First-principles data

When Y3CoNi8 [R-3m] is calculated with r2SCAN+SOC, the orbital moments (spins along c, Co) is 0.072 μB and the orbital moments (spins along a, Co) is 0.068 μB.
When Cu2GaAlO2(AsO4)2 [P21] is calculated with r2SCAN+U, the mean Bader basin volume (Cu) is 10.7 Å³, the mean Bader basin volume (Ga) is 8.7 Å³, the mean Bader basin volume (Al) is 3.6 Å³, the mean Bader basin volume (As) is 7.4 Å³ and the mean Bader basin volume (O) is 15.6 Å³.
When LaIrPdSn$_{2}$ [P2$_{1}$/m] is calculated with DFT-r2SCAN, the states at Fermi level with spin-orbit coupling is 0.56 per eV per atom.
When Sr$_{5}$In$_{2}$Sn [I4/mcm] is calculated with DFT-r2SCAN, the calculated band gap with spin-orbit coupling is 0.00 eV.